r2SCAN+U ΔSCF, scaled to measurement predicts that trigonal SrLuMgGa2S6F (P312, #149) has an estimated lowest 4f→5d absorption energy of Ce³⁺ of 2.57 eV.